DFT results

the rubidium palladium fluoride RbPdF4 (#15) was studied in hybrid DFT (HSE06), where its sizes of the largest moments within atomic spheres (Pd) equals 0.59 μB.
Within hybrid DFT (HSE06), the strontium nickel tantalum oxide Sr4NiTaO8 (#65) is found to have a sizes of the largest moments within atomic spheres (Ni) of 1.02 μB.
Within hybrid DFT (HSE06), the copper nickel selenide CuNi2Se4 (#227) is found to have a sizes of the largest moments within atomic spheres (Ni) of 1.00 μB, a sizes of the largest moments within atomic spheres (Se) of 0.14 μB and a sizes of the largest moments within atomic spheres (Cu) of 0.13 μB.
Within hybrid DFT (HSE06), the rubidium ruthenium oxide Rb3Ru2O8 (#166) is found to have a sizes of the largest moments within atomic spheres (Ru) of 0.62 μB and a sizes of the largest moments within atomic spheres (O) of 0.14 μB.
BrCrLi6O5 (#119) was studied in hybrid DFT (HSE06), where its sizes of the largest moments within atomic spheres (Cr) equals 0.79 μB.
Within hybrid DFT (HSE06), Sr3AtO6 (R-3) is found to have a sizes of the largest moments within atomic spheres (O) of 0.14 μB.
Within hybrid DFT (HSE06), Ra2CaReO6 (Fm-3m) is found to have a sizes of the largest moments within atomic spheres (Re) of 0.45 μB.
the lanthanum promethium bromide LaPmBr5 (#11) was studied in hybrid DFT (HSE06) (remark: 4f moments left out), where its sizes of the largest moments within atomic spheres (Pm) equals 0.19 μB and its sizes of the largest moments within atomic spheres (La) equals 0.14 μB.
the strontium scandium chromium oxide Sr2ScCrO6 (#12) was studied in hybrid DFT (HSE06), where its sizes of the largest moments within atomic spheres (Cr) equals 0.90 μB.
Within hybrid DFT (HSE06), C2H8CuMoN2O4 (#14) is found to have a sizes of the largest moments within atomic spheres (Cu) of 0.73 μB.
BrCl3Cs2Cu (#107) was studied in hybrid DFT (HSE06), where its sizes of the largest moments within atomic spheres (Cu) equals 0.69 μB.
the barium yttrium manganese oxide Ba4YMn3O12 (#166) was studied in hybrid DFT (HSE06), where its sizes of the largest moments within atomic spheres (Mn) equals 2.57 μB and its sizes of the largest moments within atomic spheres (O) equals 0.12 μB.
the strontium yttrium copper oxide Sr2YCu4O8 (#65) was studied in hybrid DFT (HSE06), where its sizes of the largest moments within atomic spheres (Cu) equals 0.70 μB.
Within hybrid DFT (HSE06), LiMn2TiO6 (P1) is found to have a sizes of the largest moments within atomic spheres (Mn) of 3.33 μB.
the rubidium copper iron chloride Rb2CuFeCl6 (#225) was studied in hybrid DFT (HSE06), where its sizes of the largest moments within atomic spheres (Fe) equals 4.05 μB.
Within hybrid DFT (HSE06), Br7SV3 (#8) is found to have a sizes of the largest moments within atomic spheres (V) of 1.82 μB.
Within hybrid DFT (HSE06), the barium vanadium oxide BaV3O8 (#11) is found to have a sizes of the largest moments within atomic spheres (V) of 0.70 μB.
KZnMoF6 (Imma) was studied in hybrid DFT (HSE06), where its sizes of the largest moments within atomic spheres (Mo) equals 1.74 μB.
the sodium silver indium bromide NaAgInBr6 (#149) was studied in hybrid DFT (HSE06), where its sizes of the largest moments within atomic spheres (Ag) equals 0.27 μB and its sizes of the largest moments within atomic spheres (Br) equals 0.10 μB.
Within hybrid DFT (HSE06), the strontium cobalt rhenium oxide Sr4CoRe2O12 (#166) is found to have a sizes of the largest moments within atomic spheres (Co) of 2.64 μB.
Within hybrid DFT (HSE06), BaAuO2 (P63/mmc) is found to have a sizes of the largest moments within atomic spheres (O) of 0.31 μB and a sizes of the largest moments within atomic spheres (Au) of 0.27 μB.
Within hybrid DFT (HSE06), the lithium lanthanum tungsten oxide LiLa2WO6 (#14) is found to have a sizes of the largest moments within atomic spheres (W) of 0.39 μB.
Within hybrid DFT (HSE06), K2MnO7P2 (#14) is found to have a sizes of the largest moments within atomic spheres (Mn) of 4.30 μB.
the cesium potassium molybdenum sulfide CsK2MoS4 (#42) was studied in hybrid DFT (HSE06), where its sizes of the largest moments within atomic spheres (Mo) equals 0.56 μB.
the barium samarium rhenium oxide Ba2SmReO6 (#225) was studied in hybrid DFT (HSE06) (remark: 4f moments left out), where its sizes of the largest moments within atomic spheres (Re) equals 0.91 μB.
the strontium cerium titanium oxide Sr3CeTi4O12 (#6) was studied in hybrid DFT (HSE06), where its sizes of the largest moments within atomic spheres (Ce) equals 0.95 μB and its sizes of the largest moments within atomic spheres (Ti) equals 0.18 μB.
Within hybrid DFT (HSE06), the cesium lithium titanium fluoride Cs2LiTi3F12 (#166) is found to have a sizes of the largest moments within atomic spheres (Ti) of 0.69 μB.
the niobium vanadium oxide NbVO4 (#35) was studied in hybrid DFT (HSE06), where its sizes of the largest moments within atomic spheres (V) equals 1.53 μB.
Within hybrid DFT (HSE06), the strontium magnesium cobalt oxide SrMg14CoO16 (#47) is found to have a sizes of the largest moments within atomic spheres (Co) of 2.53 μB.
the cesium cobalt bromide Cs3CoBr5 (#140) was studied in hybrid DFT (HSE06), where its sizes of the largest moments within atomic spheres (Co) equals 2.60 μB.
Within hybrid DFT (HSE06), BrF8Na2 (#12) is found to have a sizes of the largest moments within atomic spheres (F) of 0.48 μB.
Within hybrid DFT (HSE06), the barium iron indium oxide Ba2FeInO6 (#123) is found to have a sizes of the largest moments within atomic spheres (Fe) of 3.24 μB and a sizes of the largest moments within atomic spheres (O) of 0.18 μB.